First-principles data

* lanthanum cobalt germanide La3Co2Ge4 in C2/m: DFT-PBEsol smallest interatomic separation 2.329 Å